First-principles data

| Compound | Space group | Case | Functional | Remark | Result |
|---|---|---|---|---|---|
| YAu2O4 | C2/c | - | r2SCAN | - | E_form -1.5 eV per atom |
| orthorhombic Ir2VTaO8 | Immm | +1% biaxial strain in the (001) plane | N12 | - | V/N 11 A^3/atom |
| MgGeI4 | C2/m | - | r²SCAN+rVV10 | - | unsigned quadrupole coupling constant (QCC) of Ge 1.28 MHz; highest-frequency Ge NQR line 0.204 MHz |
| orthorhombic Ti3Ba4O10 | Fmm2 | vacancy on the barium sublattice, site 8c at 0 0.2 0.0 | r²SCAN with HSE06 band edges | further charges may be stable | charge-state transition level (2+/0) referenced to the VBM 0.64 eV; charge-state transition level (2+/0) under the CBM 3.20 eV; charge-state transition level (0/2−) referenced to the VBM 0.67 eV; charge-state transition level (0/2−) under the CBM 3.18 eV |
| Tl2Ge2S5 | C2/c | - | r²SCAN+rVV10 | - | single-crystal elastic constant C44 8.2 GPa; single-crystal elastic constant C55 9.7 GPa; single-crystal elastic constant C66 16.2 GPa; single-crystal elastic constant C15 -3.5 GPa; single-crystal elastic constant C25 1.0 GPa; single-crystal elastic constant C35 -2.6 GPa |
| GeTiN2O | I4mm | - | PBEsol | - | hole effective mass (harmonic mean over directions) 0.649 mₑ |
| LiAl(CN2)2 | Pbcn | - | HSE06 | - | calculated energy band gap 4.8 eV |
| rhombohedral Ni4SrO8 | R-3m | (01-15) slab, top layer O, then O and SrNi2, from the bulk band edges | r²SCAN+U | - | surface electron affinity 4.1 eV |
| monoclinic Ga3ScN4 | Cm | (11-1) slab, top layer Ga2N2, then ScGaN2, from the bulk band edges | HSE06 | - | surface ionization potential (IP) 6.8 eV |
| orthorhombic Sn2CuSr | Cmcm | dilute solid solution of manganese | r2SCAN | it replaces Cu; with a chemical potential of -0.06 eV for the replaced atom | solution energy relative to the elemental solute 0.20 eV |
| tetragonal Al2TeSe4 | I4/m | - | PBEsol | - | lowest zone-centre optic mode frequency (negative when imaginary) 92.72 cm^-1; average high-frequency dielectric constant 9.591; lattice thermal conductivity (κxx + κyy + κzz)/3 at room temperature 4.222 W/m-K; κL perpendicular to c at room temperature 3.625 W/m-K; lattice contribution to the c-axis thermal conductivity at room temperature 5.418 W/m-K; directionally averaged lattice thermal conductivity at room temperature without isotope scattering 4.335 W/m-K |
| monoclinic C10H13ClN2O4S | C2/m | - | HSE06 | - | calculated lowest direct bandgap 4.10 eV; calculated band gap in the presence of spin-orbit coupling 4.10 eV |